DFT results

| Crystal | Symmetry | Functional | Energy above the convex hull [meV per atom] | Energy of cohesion [eV/atom] | Mass per unit volume [g/cm^3] | Energy of formation including the spin-orbit interaction [eV/atom] |
|---|---|---|---|---|---|---|
| O5PPa | C2/c | r²SCAN | 0.0 | 6.58 | 5.14 | -3.174 |